Calculated properties

LuNbO4 (lutetium niobium oxide) (P2/c, No. 13), Nb_i center / DFT-HSE06 / double donor level (+1/+2) above E_v: 3.14 eV / double donor level (+1/+2) below E_c: 1.83 eV / donor level (0/+1) above E_v: 3.75 eV / donor level (0/+1) below E_c: 1.22 eV / acceptor level (−1/0) above E_v: 4.22 eV / acceptor level (−1/0) below E_c: 0.75 eV
monoclinic HfO2 (P21/c), Ca on Hf's site next to Si on Hf's site / DFT-HSE06 (remark: the host may rearrange around Ca_Hf–Si_Hf(0)) / transition level (−2/0) above E_v: 1.57 eV / transition level (−2/0) below E_c: 4.12 eV
Tb3ONSe2 (C2/m), C on N's site / DFT-HSE06 (remark: 4f levels left out) / triple donor level (+2/+3) above E_v: 0.53 eV / triple donor level (+2/+3) below E_c: 2.41 eV / double donor level (+1/+2) above E_v: 0.56 eV / double donor level (+1/+2) below E_c: 2.38 eV / donor level (0/+1) above E_v: 0.86 eV / donor level (0/+1) below E_c: 2.07 eV
HoMoB4 (holmium molybdenum boride) (Pbam, No. 55), V_B center, 4h position, fractional coordinates 0.21, 0.81, 0.5 / r2SCAN with HSE06 band edges (remark: further charges may be stable; 4f levels left out) / donor level (0/+1) above E_v: 0.27 eV / donor level (0/+1) below E_c: 0.23 eV
melt-quenched amorphous O66.67Ti33.33, Mg_Ti center, site-averaged / DFT-HSE06 (remark: this method failed its lab check; a learned potential made the glass) / acceptor level (−1/0) above E_v: 2.35 eV / acceptor level (−1/0) below E_c: 1.89 eV / double acceptor level (−2/−1) above E_v: 1.34 eV / double acceptor level (−2/−1) below E_c: 2.90 eV / transition level (−2/0) above E_v: 1.85 eV / transition level (−2/0) below E_c: 2.40 eV
Y3GaS6 (yttrium gallium sulfide) (Cmc2_1, No. 36), H_i center / r2SCAN with HSE06 band edges / transition level (−1/+1) above E_v: 1.79 eV / transition level (−1/+1) below E_c: 1.31 eV
Ga4As3P (P-43m, No. 215), V_P center / DD-RSH-CAM (remark: further charges may be stable) / transition level (+1/+3) above E_v: 0.16 eV / transition level (+1/+3) below E_c: 1.66 eV / transition level (−1/+1) above E_v: 0.83 eV / transition level (−1/+1) below E_c: 0.98 eV / transition level (−3/−1) above E_v: 1.65 eV / transition level (−3/−1) below E_c: 0.17 eV
CsAgCl2 (cesium silver chloride) (Cmcm, No. 63), S_Cl center, crystallographic site 4c, frac. coords. [0, 0.72, 0.25] / r2SCAN+rVV10 with HSE06 band edges (remark: further charges may be stable) / acceptor level (−1/0) above E_v: 1.58 eV / acceptor level (−1/0) below E_c: 2.21 eV
CsLiHgS2 (cesium lithium mercury sulfide) (Cmme, No. 67), Li_Hg center / r2SCAN+rVV10 with HSE06 band edges / donor level (0/+1) above E_v: 0.98 eV / donor level (0/+1) below E_c: 2.51 eV / acceptor level (−1/0) above E_v: 1.11 eV / acceptor level (−1/0) below E_c: 2.38 eV
Ca2SiSe4 (Pnma, No. 62), Se_Si center / DFT-HSE06 / transition level (0/+2) above E_v: 0.93 eV / transition level (0/+2) below E_c: 2.53 eV / acceptor level (−1/0) above E_v: 2.10 eV / acceptor level (−1/0) below E_c: 1.35 eV / double acceptor level (−2/−1) above E_v: 2.19 eV / double acceptor level (−2/−1) below E_c: 1.26 eV
InGa2N3 (indium gallium nitride) (Cmc2_1, No. 36), substitutional vanadium on the gallium site / DFT-HSE06 (remark: further charges may be stable) / double donor level (+1/+2) above E_v: 1.01 eV / double donor level (+1/+2) below E_c: 1.15 eV / donor level (0/+1) above E_v: 1.83 eV / donor level (0/+1) below E_c: 0.33 eV
amorphous InGaZnO₄, indium-site chromium (Cr_In), site-averaged / DFT-HSE06 (remark: this method failed its lab check; a learned potential made the glass) / triple donor level (+2/+3) above E_v: 0.33 eV / triple donor level (+2/+3) below E_c: 2.37 eV / double donor level (+1/+2) above E_v: 0.81 eV / double donor level (+1/+2) below E_c: 1.89 eV / donor level (0/+1) above E_v: 1.80 eV / donor level (0/+1) below E_c: 0.89 eV
TiSn7O16 (titanium tin oxide) (Immm, No. 71), Al_Sn center, atomic position 4i: 0, 0, 0.25 / DFT-HSE06 / donor level (0/+1) above E_v: 0.50 eV / donor level (0/+1) below E_c: 2.89 eV / acceptor level (−1/0) above E_v: 0.52 eV / acceptor level (−1/0) below E_c: 2.87 eV
Cu2MgGeTe4 (I-42m, No. 121), Zn_Cu center / DFT-HSE06 / donor level (0/+1) above E_v: 0.85 eV / donor level (0/+1) below E_c: 0.03 eV
monoclinic ZrO2 (P2_1/c, No. 14), Ru_Zr center / r2SCAN with HSE06 band edges (remark: further charges may be stable) / transition level (−4/−2) above E_v: 4.83 eV / transition level (−4/−2) below E_c: 0.37 eV
Bi3B5O12 (Pnma), Si on B's site, site 4c at 0.2 0.25 0.99 / r2SCAN+rVV10 with HSE06 band edges / donor level (0/+1) above E_v: 3.70 eV / donor level (0/+1) below E_c: 1.00 eV